{"formula": "C2H5FeN2O2S", "sg": "No. 14", "xc": "r2SCAN+rVV10 shifted to the HSE06 gap", "onset of direct absorption at 1 per μm [eV]": 3.41, "computed onset above band gap [eV]": 0.02, "onset of direct absorption at 10 per μm [eV]": 3.77, "direct absorption at 589 nm [per μm]": 0.00, "efficiency of an ideal solar cell 0.5 μm thick by direct absorption [%]": 1.6}